Li5TaO5 (C2/m) by a fit to the RPA's screening (on r2SCAN's bands) → screening wavenumber 1.34 Å⁻¹